rMGGAC gives Sr$_{8}$Ir$_{4}$CoPt$_{3}$ [R3m, #160] (remark: another spin order may be lower) a total spin moment per formula unit of 2.26 μB.
r2SCAN+D4 predicts that arsenenic acid (HAsO$_{3}$) [P$\bar{1}$, #2] has a total spin moment per formula unit of 0.00 μB.
r2SCAN+U gives Sr$_{16}$CuNi$_{15}$O$_{48}$ [P$\bar{1}$, #2] (remark: the magnetic order is undecided) a total spin moment per formula unit of 1.00 μB.
hybrid DFT (HSE06) predicts that NaSmTe$_{2}$ [R$\bar{3}$m, #166] (remark: other calculations of this phase find no net moment) has a total spin moment per formula unit of 5.0 μB.
DFT (r2SCAN) gives rock-salt ScP [Fm-3m] a total spin moment per formula unit of 0.00 μB.
DFT (r2SCAN) gives RaPd$_{2}$Sb [Pnma, #62] a total spin moment per formula unit of 0.00 μB.
r2SCAN+U gives Ba4Mn3HfO12 [R-3m] a total spin moment per formula unit of 0.00 μB.
DFT (PBEsol) gives Fr2CuF5 [P4/mmm] (remark: another spin order may be lower) a total spin moment per formula unit of 0.89 μB.
r2SCAN+rVV10 gives VCr$_{2}$AlO$_{6}$ [R3, #146] (remark: not the ground state) a total spin moment per formula unit of 8.0 μB.
r2SCAN+rVV10 predicts that SrSn$_{2}$Bi [P4/mmm, #123] has a total spin moment per formula unit of 0.00 μB.
r2SCAN+rVV10 predicts that Np$_{2}$O$_{3}$Cl$_{4}$ [P$\bar{1}$, #2] has a total spin moment per formula unit of 0.00 μB.
DFT (r2SCAN) gives ZnCoMnTe$_{3}$ [Imm2, #44] a total spin moment per formula unit of 0.00 μB.
DFT (r2SCAN) gives Y$_{5}$Si$_{4}$ [P2$_{1}$/c, #14] a total spin moment per formula unit of 0.41 μB.
r2SCAN+rVV10 gives C$_{6}$O$_{3}$N$_{6}$ [P2$_{1}$/c, #14] a total spin moment per formula unit of 0.00 μB.
r2SCAN+rVV10 gives SrScO2 [P4/mmm] a total spin moment per formula unit of 0.00 μB.
DFT (LDA) gives Co2InS2 [I4/mmm] (remark: another spin order may be lower) a total spin moment per formula unit of 1.36 μB.
DFT (r2SCAN) predicts that Pd$_{5}$TlSe [P4/mmm, #123] has a total spin moment per formula unit of 0.00 μB.
DFT (r2SCAN) gives ZrNb$_{4}$Mn$_{5}$ [P4/mmm, #123] a total spin moment per formula unit of 4.57 μB.
DFT (r2SCAN) gives MgMn$_{4}$Ir$_{2}$Pt$_{5}$ [P4/mmm, #123] a total spin moment per formula unit of 0.00 μB.
DFT (r2SCAN) predicts that GeIrO$_{4}$ [Cmmm, #65] (remark: the magnetic order is undecided) has a total spin moment per formula unit of 0.00 μB.
DFT (r2SCAN) gives TlBiSb [P-6m2] a total spin moment per formula unit of 0.00 μB.
DFT (r2SCAN) predicts that Sr$_{6}$Ge [P$\bar{3}$m1, #164] has a total spin moment per formula unit of 0.00 μB.
r2SCAN+rVV10 gives RuRhSb$_{2}$ [Pmc2$_{1}$, #26] a total spin moment per formula unit of 0.00 μB.
r2SCAN+U gives Zn$_{2}$CoMnO$_{4}$ [Pc, #7] a total spin moment per formula unit of 0.00 μB.
DFT (r2SCAN) predicts that NaCuCrSe3 [P21/m] has a total spin moment per formula unit of 2.5 μB.
DFT (r2SCAN) gives Re$_{6}$RuOs [P$\bar{6}$m2, #187] a total spin moment per formula unit of 0.00 μB.
hybrid DFT (HSE06) gives wolframite-type iron orthovanadate [P2/c, #13] (remark: not the ground state) a total spin moment per formula unit of 5.00 μB.
DFT (r2SCAN) predicts that TaIrGe [Pnma, #62] has a total spin moment per formula unit of 0.00 μB.
r2SCAN+rVV10 predicts that ullmannite-type PdSbS has a total spin moment per formula unit of 0.00 μB.
DFT (r2SCAN) gives LiYAu$_{2}$ [Fm$\bar{3}$m, #225] a total spin moment per formula unit of 0.00 μB.
DFT (PBEsol) predicts that In$_{2}$MnSn$_{2}$S$_{6}$ [C2/m, #12] (remark: another spin order may be lower) has a total spin moment per formula unit of 4.72 μB.
r2SCAN+rVV10 gives GaAlSi2As2 [P63mc] a total spin moment per formula unit of 0.00 μB.